{"compound": "rhombohedral Rh2Cu3", "space_group": "R-3m", "method": "PBEsol", "volume of the unit cell (hexagonal axes) [Å³]": 197.6, "number of atoms in the cell": 15}
{"compound": "cubic V3Os4Si", "space_group": "Im-3m", "method": "r2SCAN", "volume of the unit cell (16 atoms) [Å³]": 213.8, "volume per atom [Å³]": 13.36}
{"compound": "rutile-type RuO2", "method": "PBE", "volume of the unit cell (Z = 2) [Å³]": 64.57}
{"compound": "tetragonal Ba2IrH5", "space_group": "I4mm", "method": "LDA", "volume of the unit cell [Å³]": 245.9, "number of atoms in the cell": 16, "volume per atom [Å³]": 15.37}
{"compound": "orthorhombic WCuAl4", "space_group": "Cmme", "method": "PET-MAD-S 1.6 (machine-learned potential)", "volume of the unit cell (Z = 4) [Å³]": 386.6}
{"compound": "hexagonal LiCl", "space_group": "P63/mmc", "method": "RPBE+D3", "volume of the unit cell (4 atoms) [Å³]": 68.84, "volume per atom [Å³]": 17.21}
{"compound": "tetragonal Mn3P", "space_group": "I-4", "method": "SevenNet-l3i5 (machine-learned potential)", "volume of the unit cell (Z = 8) [Å³]": 350.0}
{"compound": "orthorhombic ReAuGa2", "space_group": "Pmma", "method": "r2SCAN", "remark": "doubtful: it relaxed to a cell whose proportions differ from the given one's by over 8%", "volume of the unit cell (Z = 2) [Å³]": 128.3, "volume per atom [Å³]": 16.03}
{"compound": "trigonal Pb2SSe", "space_group": "P3m1", "method": "PBEsol", "volume of the unit cell (4 atoms) [Å³]": 132.9, "volume per atom [Å³]": 33.22}
{"compound": "zinc-blende CdSe", "space_group": "F-43m", "method": "Stillinger-Weber (force field)", "volume of the unit cell [Å³]": 221.4, "number of formula units Z": 4, "volume per atom [Å³]": 27.68}
{"compound": "TaRuCoGa", "space_group": "P-43m", "method": "PBEsol", "volume of the unit cell [Å³]": 217.0, "number of formula units Z": 4}
{"compound": "tetragonal Sr2ZrRuO6", "space_group": "I4/m", "method": "SevenNet-0 (machine-learned potential)", "volume of the unit cell (Z = 2) [Å³]": 269.3, "volume per atom [Å³]": 13.46}
{"compound": "rhombohedral CaUO4", "space_group": "R-3m", "method": "r2SCAN", "volume of the unit cell (hexagonal axes) [Å³]": 229.4, "number of formula units Z": 3}
{"compound": "tetragonal Rb2Mg2AsSb", "space_group": "P4mm", "method": "PBEsol+D3", "volume of the unit cell [Å³]": 179.3, "number of atoms in the cell": 6}
{"compound": "monoclinic InGa2Al3As6", "space_group": "Cm", "method": "PET-OMAD-S (machine-learned potential)", "volume of the unit cell [Å³]": 568.1, "number of formula units Z": 2}
{"compound": "monoclinic Hf2Zr2RuRh3", "space_group": "Cm", "method": "r2SCAN", "volume of the unit cell [Å³]": 565.8, "number of atoms in the cell": 32, "volume per atom [Å³]": 17.68}